First-principles data

Within DFT (r2SCAN), Ba2CdHfO5 (space group Pmm2) is found to have a conventional cell volume of 149.1 Å³ and a number of formula units Z of 1. Ba3B2As4 (space group P212121) was studied in DFT (PBEsol), where its unit cell volume equals 1086 Å³, its number of atoms in the cell equals 36 and its volume per atom equals 30.18 Å³. NaSbSe₂ (space group C2/c) was studied in DFT (r2SCAN), where its unit cell volume (16 atoms) equals 438.1 Å³. Within SevenNet-0 (machine-learned potential), ScGaO3 (space group R3c) is found to have a unit cell volume (hexagonal axes) of 329.4 Å³, a number of formula units Z of 6 and a volume per atom of 10.98 Å³. Within DFT (r2SCAN), Pd₂YCaAs₂ (space group P3̄m1) is found to have a unit-cell volume of 124.8 Å³ and a number of atoms in the cell of 6. Mo₂Ho₂C₃ (space group C2/m) was studied in DFT (r2SCAN), where its unit cell volume (Z = 2) equals 204.3 Å³. Within DFT (PBEsol), Mn₂GeSe₄ (space group I4̄2m) (remark: not the ground state) is found to have a conventional cell volume (14 atoms) of 353.8 Å³. Within MS1, CdLi₂SiTe₄ (space group I4̄2m) is found to have a volume of the unit cell of 489.0 Å³, a number of atoms in the cell of 16 and a volume per atom of 30.57 Å³.